First-principles data

orthorhombic ErCmS3 (space group Cmcm) / HSE06 hybrid DFT (remark: 4f levels left out) / calculated band-gap energy 1.61 eV
tetragonal Ta-Rh-Au compound TaRhAu2 (space group I-4m2) / r2SCAN meta-GGA / asymmetry parameter of the electric field gradient at Ta 0.00 / electric field gradient V_zz at Rh -3.04 ×10²¹ V/m² / asymmetry parameter of the electric field gradient at Rh 0.00